Within HSE, KLaSi2O6 (Fm-3m) is found to have a theoretical E_gap of 4.84 eV.
The Sb vacancy in Ga3Sr3SbSi2O14 (P321) was studied in HSE, where its (+/-) charge transition level above the VBM equals 1.75 eV, its (+/-) charge transition level below the CBM equals 3.76 eV, its (-/2-) charge transition level above the VBM equals 2.82 eV and its (-/2-) charge transition level below the CBM equals 2.69 eV.
Within r²SCAN, Al10Ni2La (Cmcm) is found to have a R at λ = 450 nm of 63 %, a R at λ = 550 nm of 66 %, a R at λ = 633 nm of 67 % and a R at λ = 650 nm of 67 %.
Within r2SCAN with HSE06 band edges, F on O's site in BaWTeO5F2 (P21/c) (site 4e at 0.41 0.25 0.99, in the growth that favours it most) (remark: further charges may be stable) is found to have an energy of defect formation with the Fermi level at the gap centre of 0.23 eV.
Within r2SCAN+rVV10, Si2Se (Cmcm) is found to have a Si root mean square displacement (1D RMSD) at 298 K of 0.099 angstrom and a Se root mean square displacement (1D RMSD) at 298 K of 0.115 angstrom.
Within HSE, HfLi2Sr2Se5 (C2/m) ((001) biaxial strain, ε = -0.5%) is found to have a longest Sr–X distance (X = first-shell neighbor) of 3.328 angstrom and an ε⊥ (normal to the (001) plane) of 0.408 %.
Within r2SCAN+rVV10, Ce4UO8S2 (R-3m) is found to have a formation energy per atom of -3.40 eV/atom.
Within r²SCAN, La4AlGe (F-43m) is found to have an interstitial electron count per f.u. of 0.06.
A (1 0 0) slab of MgCa2Se3 (Immm) (8.1 Å slab) was studied in r2SCAN+D3(BJ)-ATM, where its conduction band minimum below the vacuum level equals 2.86 eV.
InMg3Zn4La4 (Pm) (lattice fixed to that of La4Zn4Al3In) was studied in r²SCAN, where its mean nearest-neighbour (NN) spacing equals 2.811 angstrom and its mean first-shell distance ⟨R⟩ for the Mg site equals 3.101 angstrom.
Within r²SCAN, SnGa2AuBa (I4mm) is found to have a Re(ε) at 633 nm of -0.19 and an imaginary part of the dielectric function at 633 nm of 20.
Within HSE, the O vacancy complexed with Al on the Si site in hafnium silicate (I4_1/amd) is found to have a magnetic moment (q = +2) of 1 Bohr magnetons, a magnetic moment (q = +1) of 0 Bohr magnetons, a magnetic moment (q = 0) of 1 Bohr magnetons, a magnetic moment (q = -1) of 0 Bohr magnetons and a magnetic moment (q = -2) of 1 Bohr magnetons.
RhFeF6 (P-31c) was studied in r2SCAN with spin–orbit coupling, where its μ₀M_spin equals 0.61 T.
Within r²SCAN, AlZnTa4C2 (P-6m2) is found to have an atomic volume of 14.3 Å³ per atom.
Within r²SCAN, LaAuIn2 (I4/mmm) is found to have a La 5d projected DOS at the Fermi level (states/eV per La atom) of 0.57, a La 4f projected DOS at the Fermi level (states/eV per La atom) of 0.11, an Au 5d projected DOS at the Fermi level (states/eV per Au atom) of 0.070, an In 5s projected DOS at the Fermi level (states/eV per In atom) of 0.085 and an In 5p projected DOS at the Fermi level (states/eV per In atom) of 0.42.
A (0 0 1) slab of Al5LiSb4Te2 (C2) was studied in r²SCAN, where its surface energy γ equals 0.58 J/m2.
Within BEEF-vdW, a (1 1 1) slab of Al2Ti6C (Fm-3m) (14.1 Å slab) (remark: doubtful: it includes the strain energy of another functional's geometry) is found to have a surface energy γ of 1.98 J/m2.
Within r²SCAN, Rh3Sr2O8 (C2/m) is found to have a 4d orbital population per Rh atom (occupied states) of 7.0, a band center ε_4d − E_VBM of occupied Rh states of -3.22 eV, a 2p orbital population per O atom (occupied states) of 4.9 and a band center ε_2p − E_VBM of occupied O states of -3.70 eV.
Within r2SCAN with spin–orbit coupling, GaZnAgS3 (Cm) is found to have a S_undoped(900 K) of -474 uV/K.
TcCdCl6 (P-31m) was studied in r2SCAN+rVV10, where its maximum local spin magnetic moment μ_spin within a sphere equals 2.07 Bohr magnetons.
ZnTa5 (P4/mmm) was studied in r²SCAN, where its principal EFG component Vzz at the Zn site equals -0.55 ×10²¹ V/m², its Zn quadrupolar asymmetry parameter ηQ equals 0.00, its Zn quadrupolar coupling constant CQ (absolute value) equals 1.64 MHz and its highest nuclear quadrupole resonance frequency of zinc equals 0.491 MHz.
Cs4OBrF (P2_1/m) was studied in r2SCAN with spin–orbit coupling, where its spin splitting of the valence band equals 0.00 meV, its spin-splitting coefficient αVB equals 0.00 eV Å, its conduction-band spin splitting Δc equals 0.00 meV and its coefficient α of the linear-in-k spin splitting in the conduction band equals 0.00 eV Å.
The Zn vacancy in wurtzite zinc selenide (P6_3mc) was studied in HSE (remark: further charges may be stable), where its (2+/0) charge transition level above the VBM equals 0.28 eV, its (2+/0) charge transition level below the CBM equals 2.18 eV, its (0/-) charge transition level above the VBM equals 0.67 eV, its (0/-) charge transition level below the CBM equals 1.79 eV, its (-/2-) charge transition level above the VBM equals 0.73 eV and its (-/2-) charge transition level below the CBM equals 1.73 eV.
Within rigid-ion Morse (force field), BaSr3Ca2O6 (C2/m) is found to have an elastic-constant Debye temperature TD of 389.9 K.